{"formula": "MoP2O7", "sg": "C2", "xc": "DFT (r2SCAN)", "maximum magnetic moment on an individual atom [μ_B]": 1.08, "magnetization [T]": 0.00, "FM stabilisation energy against the most favourable competing order [meV per magnetic atom]": -1}